DFT results

## Hg2S3Zn (P3m1, trigonal), electron carriers
r2SCAN with spin–orbit coupling results
remark: The undoped crystal's own electrons and holes change the coefficient by 10 μV/K or more up to 10¹⁸ per cm³ at 600 K and up to 10¹⁸ at 900 K, and the second set's often at heavier doping and lower temperature too. Those values hang on the gap, and on giving electrons and holes the same relaxation time. r2SCAN usually makes a gap too narrow. HSE06 gives these bands a gap of 0.97 eV
Seebeck coefficient (1e+18 cm⁻³ doping, 300 K): -163 μV/K
Seebeck coefficient (1e+19 cm⁻³ doping, 300 K): -55 μV/K

## Sn3Se2S2 (C2/m), holes
HSE06 with spin–orbit coupling results
Seebeck coefficient (1e+18 cm⁻³ doping, 300 K): 533 μV/K
Seebeck coefficient (1e+19 cm⁻³ doping, 300 K): 336 μV/K
Seebeck coefficient (1e+20 cm⁻³ doping, 300 K): 146 μV/K
Seebeck coefficient (1e+21 cm⁻³ doping, 300 K): 31 μV/K

## Ca3Ga5 (Cmcm), electrons
r2SCAN with spin–orbit coupling results
remark: The undoped crystal's own electrons and holes change the coefficient by 10 μV/K or more up to 10²¹ per cm³ at 300 K, up to 10²¹ at 600 K and up to 10²¹ at 900 K, and the second set's often at heavier doping and lower temperature too. Those values, of which some even have their sign reversed, hang on the overlap, and on giving electrons and holes the same relaxation time. r2SCAN can close a real gap. HSE06 gives these bands no gap
Seebeck coefficient (1e+18 cm⁻³ doping, 300 K): 5 μV/K
Seebeck coefficient (1e+19 cm⁻³ doping, 300 K): 5 μV/K

## Sr2Mg2As3 (C2/m), electrons
HSE06 with spin–orbit coupling results
Seebeck coefficient (1e+18 cm⁻³ doping, 300 K): -506 μV/K
Seebeck coefficient (1e+19 cm⁻³ doping, 300 K): -309 μV/K
Seebeck coefficient (1e+20 cm⁻³ doping, 300 K): -122 μV/K

## lead(II) telluride (P63/mmc, hexagonal), electron carriers
HSE06 with spin–orbit coupling results
Seebeck coefficient (1e+20 cm⁻³ doping, 300 K): -34 μV/K

## BaP8 (P-1), electrons
r2SCAN with spin–orbit coupling results
remark: The undoped crystal's own electrons and holes change the coefficient by 10 μV/K or more up to 10¹⁸ per cm³ at 900 K, and the second set's often at heavier doping and lower temperature too. Those values hang on the gap, and on giving electrons and holes the same relaxation time. r2SCAN usually makes a gap too narrow. HSE06 gives these bands a gap of 1.44 eV
Seebeck coefficient (1e+18 cm⁻³ doping, 300 K): -522 μV/K
Seebeck coefficient (1e+19 cm⁻³ doping, 300 K): -327 μV/K
Seebeck coefficient (1e+20 cm⁻³ doping, 300 K): -155 μV/K

## MgSnTm (I4/mmm, tetragonal), electron carriers
HSE06 results
Seebeck coefficient (1e+18 cm⁻³ doping, 300 K): 0 μV/K
Seebeck coefficient (1e+19 cm⁻³ doping, 300 K): 0 μV/K
Seebeck coefficient (1e+20 cm⁻³ doping, 300 K): 0 μV/K
Seebeck coefficient (1e+21 cm⁻³ doping, 300 K): -4 μV/K

## KMo3S3 (P63/m), holes
r2SCAN with spin–orbit coupling results
remark: The undoped crystal's own electrons and holes change the coefficient by 10 μV/K or more up to 10²⁰ per cm³ at 300 K, up to 10²⁰ at 600 K and up to 10²⁰ at 900 K, and the second set's often at heavier doping and lower temperature too. Those values, of which some even have their sign reversed, hang on the overlap, and on giving electrons and holes the same relaxation time. r2SCAN can close a real gap. HSE06 gives these bands no gap
Seebeck coefficient (1e+18 cm⁻³ doping, 300 K): 0 μV/K
Seebeck coefficient (1e+19 cm⁻³ doping, 300 K): 5 μV/K